First-principles data

| compound | symmetry | case | theory | magnetic moment per atom [μ_B/atom] |
|---|---|---|---|---|
| MnRh2Ga | No. 225 | [001] axis strained uniaxially by +0.75% | HSEsol | 1.18 |
| RuAuF6 | No. 163 | - | HSE06 | 0.38 |